According to r2SCAN+rVV10 with HSE06 band edges, the monoclinic As2Te3(201)/monoclinic XeF3(010) interface has a valence-band offset (As2Te3 minus XeF3) of 3.69 eV and a conduction-band offset (As2Te3 minus XeF3) of 0.13 eV. At the GGA-PBEsol level, tristrontium diarsenide [P-3m1] shows a min. optical phonon freq. at Γ (imag. as negative) of 89.32 cm^-1.